Simulation summary

crystal & symmetry & case & functional & ZPL (h⁺ capture at q = +1) [eV] & mean energy of the phonons coupled to hole capture by a centre of charge +1 [meV] & classical hole capture barrier (q = +1) [eV] \\
\hline
cubic zinc telluride (ZnTe) & F-43m & Te vacancy & r2SCAN+rVV10 with HSE06 band edges & 1.22 & 12 & 0.07 \\